At the SevenNet-l3i5 (machine-learned potential) level, ordered Mg0.5Hg0.5S in P-4m2, No. 115 (biaxial ε_∥ = +2%, (001) plane) shows an energy relative to the unstrained cell of 2.593 meV/atom and a mean in-plane stress, positive in tension of 0.825 GPa.
At the PBEsol level, cubic rubidium selenide (biaxial ε_∥ = +2.4%, (001) plane) shows a bulk modulus of 13 GPa.